Calculated properties

B3LYP predicts that monoclinic In3Al2AsN2P2 in Cm, #8 (remark: doubtful: it includes the strain energy of another functional's geometry) has an energy of mixing from In3Al2N3P2 and In3Al2As3P2 in the Cm structure of 77.07 meV/atom.